Calculated properties

rhombohedral Al3GaZn2O8 (R-3m) was studied in r2SCAN+D4, where its volume of the unit cell (hexagonal axes, 42 atoms) equals 402.8 Å³.
Within SevenNet-l3i5 (machine-learned potential), NaHNb2O6 (R3) is found to have a volume of the conventional unit cell (hexagonal axes) of 371.9 Å³ and a number of formula units Z of 3.
tetragonal YAsTe (P4/nmm) was studied in r²SCAN, where its cell volume V (Z = 2) equals 151.5 Å³ and its volume per atom equals 25.25 Å³.
Within rev-vdW-DF2, triclinic SnTeS4 (P-1) is found to have a cell volume V (6 atoms) of 143.5 Å³.
monoclinic Mg2GeSiO6 (P21/c) was studied in r2SCAN+rVV10, where its unit cell volume equals 171.7 Å³, its number of atoms in the cell equals 20 and its volume per atom equals 8.587 Å³.
C18H10Cl2O2Te2 (P-1) was studied in r2SCAN+D3(BJ)-ATM, where its cell volume V (34 atoms) equals 414.3 Å³.
hexagonal PbNiLu (P63mc) was studied in r²SCAN, where its conventional cell volume equals 123.4 Å³, its number of atoms in the cell equals 6 and its volume per atom equals 20.56 Å³.
Mg6S2Te3Se (Cm) was studied in PBEsol, where its unit cell volume equals 677.6 Å³ and its number of formula units Z equals 2.
orthorhombic AlTi6Sb (Amm2) was studied in r²SCAN, where its unit cell volume (16 atoms) equals 276.5 Å³ and its volume per atom equals 17.28 Å³.
Within r²SCAN, orthorhombic ordered CdS0.5Se0.5 (Pmc21) is found to have a cell volume (8 atoms) of 217.2 Å³ and a volume per atom of 27.15 Å³.
Within PBEsol, Cs2CO3 (P21/c) is found to have a unit-cell volume of 501.6 Å³ and a number of formula units Z of 4.
Within PBEsol, orthorhombic Sr4SeTe3 (Cmmm) is found to have a conventional cell volume of 553.1 Å³ and a number of formula units Z of 2.
Within r²SCAN, tetragonal Mn3MgGe2 (P4mm) is found to have a unit cell volume of 100.9 Å³ and a number of formula units Z of 1.
trigonal VK2S2F (P-3m1) was studied in r²SCAN, where its cell volume V equals 241.3 Å³ and its number of formula units Z equals 2.
hexagonal Mg4Ge2Te3 (P63/mmc) was studied in r2SCAN+rVV10, where its volume of the conventional unit cell (18 atoms) equals 430.4 Å³ and its volume per atom equals 23.91 Å³.
Within r²SCAN, orthorhombic ZrHf2FeN5 (Cmc21) is found to have a unit-cell volume (Z = 8) of 877.0 Å³ and a volume per atom of 12.18 Å³.